First-principles data

We ran r²SCAN on tetragonal Ti₂Cd [I4/mmm] (in the unit cell of Ti₂Zn) and found that its minimum optical phonon frequency ω_min at the Γ point (imaginary modes negative) is 190.8 cm-1.

When Ta2NbAsN2 [Amm2] is calculated with HSE, the minimum optical phonon frequency ω_min at the Γ point (imaginary modes negative) is 161.0 cm-1.

When cubic HfIn₃N₄ [Pm3̄m] ((110) plane strained biaxially by +0.8%) is calculated with GGA-PBEsol, the minimum optical phonon frequency ω_min at the Γ point (imaginary modes negative) is 89.27 cm-1.

We ran r2SCAN+D3(BJ) on BiAlO2S [P4mm] and found that its minimum optical phonon frequency ω_min at the Γ point (imaginary modes negative) is 132.2 cm-1, its average high-frequency dielectric constant is 6.257, its direction-averaged n(0) is 2.501 and its optical birefringence (extraordinary minus ordinary) is -0.400.